Computed values

Within PBEsol, Sc3Hf2ZrRu6 (space group Immm) is found to have a volume of the unit cell (24 atoms) of 389.0 Å³ and a volume per atom of 16.21 Å³.
Ag2Sb2S3Te3 (space group Cm) was studied in MACE-MPA-0 (machine-learned potential), where its volume of the unit cell equals 585.6 Å³ and its number of formula units Z equals 2.
Within PBEsol, Nb3Co8Pt (space group P3m1) is found to have a volume of the unit cell of 144.0 Å³ and a number of atoms in the cell of 12.
CeAu2Ga2 (space group I4/mmm) was studied in PET-OMat-S (machine-learned potential), where its volume of the conventional unit cell (10 atoms) equals 211.9 Å³.
Within r2SCAN, SrGaO(BO3) (space group Pbam) is found to have a volume of the unit cell of 824.9 Å³ and a number of formula units Z of 8.
α-WO3 (space group P4/nmm) was studied in PET-OMAD-S (machine-learned potential), where its unit cell volume (8 atoms) equals 111.3 Å³.
UHf4N5 (space group R-3m) was studied in r2SCAN, where its volume of the unit cell (hexagonal axes) equals 365.4 Å³, its number of atoms in the cell equals 30 and its volume per atom equals 12.18 Å³.
Within r2SCAN+rVV10, SrInP (space group P4/nmm) is found to have a unit cell volume of 171.5 Å³ and a number of atoms in the cell of 6.
Within r2SCAN, BaTiN2 (space group P4/nmm) is found to have a volume of the unit cell of 127.7 Å³ and a number of formula units Z of 2.
Within PET-MAD-S 1.6 (machine-learned potential), MgSc2S4 thiospinel is found to have a volume of the unit cell (56 atoms) of 1212 Å³ and a volume per atom of 21.65 Å³.
chalcopyrite ZnSnAs2 was studied in r2SCAN+rVV10, where its volume of the unit cell (Z = 4) equals 399.7 Å³ and its volume per atom equals 24.98 Å³.
TiInSb (space group P4/nmm) was studied in r2SCAN+SOC, where its unit cell volume equals 130.8 Å³ and its number of atoms in the cell equals 6.
Co7Ir (space group P-6m2) was studied in r2SCAN, where its unit cell volume (8 atoms) equals 89.91 Å³.
AlBN2 (space group R3m) was studied in PET-OMat-S (machine-learned potential), where its unit-cell volume (hexagonal axes, 12 atoms) equals 100.0 Å³.
Within PBEsol, In3Sn2PbSb3 (space group R3) is found to have a unit cell volume (hexagonal axes) of 775.7 Å³, a number of atoms in the cell of 27 and a volume per atom of 28.73 Å³.
Within r2SCAN, Ti2V3Ir (space group R-3m) is found to have a volume of the unit cell (hexagonal axes, 18 atoms) of 267.2 Å³ and a volume per atom of 14.85 Å³.
Ta2MoN3 (space group R32) was studied in PBE, where its unit-cell volume (hexagonal axes) equals 193.1 Å³ and its number of atoms in the cell equals 18.
In3GaP4 (space group Pmm2) was studied in PET-MAD-S 1.6 (machine-learned potential), where its unit-cell volume equals 194.0 Å³, its number of formula units Z equals 1 and its volume per atom equals 24.25 Å³.
Within PBEsol, Cd2Sn2P3As (space group C2) is found to have a volume of the unit cell of 412.8 Å³, a number of formula units Z of 2 and a volume per atom of 25.80 Å³.
Ba2Te (space group Pnma) was studied in r2SCAN, where its cell volume V equals 657.2 Å³, its number of formula units Z equals 4 and its volume per atom equals 54.77 Å³.
Within r2SCAN, TiV3 (space group Fm-3m) is found to have a cell volume V (Z = 4) of 238.4 Å³.
B4TeSe3S4 (space group P1) was studied in LDA, where its conventional cell volume equals 257.7 Å³, its number of formula units Z equals 1 and its volume per atom equals 21.48 Å³.
Within HSE06+D3, Mg3SbP (space group Pba2) is found to have a conventional cell volume (80 atoms) of 1912 Å³.
NbRh2Al (space group P4/mmm) was studied in PBEsol, where its unit-cell volume equals 57.01 Å³ and its number of atoms in the cell equals 4.
Cu3InTe4 (space group P-4m2) was studied in r2SCAN, where its cell volume equals 220.1 Å³ and its number of atoms in the cell equals 8.
Within r2SCAN, CaZn2SSe2 (space group I-4m2) is found to have a unit cell volume (Z = 2) of 301.8 Å³ and a volume per atom of 25.15 Å³.
Cu4Si5O12 (space group I-4) was studied in HSE06, where its cell volume equals 1002 Å³ and its number of formula units Z equals 2.
MgZnTi2O6 (space group C2/c) was studied in PBEsol, where its conventional cell volume equals 488.9 Å³, its number of atoms in the cell equals 40 and its volume per atom equals 12.22 Å³.
Within r2SCAN, Ca4Au2Se (space group P2_1/m) is found to have a cell volume (Z = 2) of 428.4 Å³.
Within r2SCAN+rVV10, BiSc2AlTe5 (space group Pm) is found to have a cell volume V (Z = 6) of 1699 Å³.
Within PBE+D3(BJ), InGaSSe (space group R3m) is found to have a volume of the unit cell (hexagonal axes) of 302.8 Å³ and a number of formula units Z of 3.
Within MACE-MPA-0 (machine-learned potential), HfZr4N5 (space group Immm) is found to have a unit cell volume of 242.5 Å³ and a number of formula units Z of 2.